At the DFT-PBEsol level, Hf4CN3 in Cmmm, No. 65 shows a volume of the conventional unit cell of 184.8 Å³, a number of formula units Z of 2 and a volume per atom of 11.55 Å³. At the r²SCAN+rVV10 level, Ta2Ru4CdSn in I41/amd, No. 141 shows a volume of the conventional unit cell of 500.2 Å³ and a number of formula units Z of 4. At the r²SCAN+rVV10 level, Ag2ZnBe3Al2Te8 in P1, No. 1 shows a volume of the conventional unit cell (Z = 1) of 429.6 Å³. At the DFT-r2SCAN level, NiPtSe2 in P42/m, No. 84 shows a volume of the conventional unit cell of 295.0 Å³ and a number of formula units Z of 4. According to DFT-PBEsol, HfVO4 in I41md, No. 109 has a volume of the conventional unit cell (Z = 4) of 267.5 Å³. According to DFT-PBEsol, Tl3AsSe2S in Cm, No. 8 has a volume of the conventional unit cell of 378.7 Å³, a number of atoms in the cell of 14 and a volume per atom of 27.05 Å³. At the MACE-MPA-0 (machine-learned potential) level, SrZrO3 in R-3c, No. 167 shows a volume of the conventional unit cell (hexagonal axes) of 433.3 Å³, a number of atoms in the cell of 30 and a volume per atom of 14.44 Å³. At the r²SCAN+rVV10 level, rock salt LaN in Fm-3m, No. 225 shows a volume of the conventional unit cell of 148.0 Å³, a number of formula units Z of 4 and a volume per atom of 18.50 Å³. According to DFT-PBE, CoAl3 in Pm-3m, No. 221 has a volume of the conventional unit cell (4 atoms) of 54.55 Å³ and a volume per atom of 13.64 Å³. According to DFT-r2SCAN, Mg2HfTiO6 in R3 has a volume of the conventional unit cell (hexagonal axes, 30 atoms) of 324.9 Å³. At the DFT-r2SCAN level, LiCu3MnTe4 in P-43m, No. 215 shows a volume of the conventional unit cell (9 atoms) of 222.9 Å³. According to DFT-r2SCAN, CoBe8 in I4/mmm, No. 139 has a volume of the conventional unit cell of 145.3 Å³ and a number of formula units Z of 2.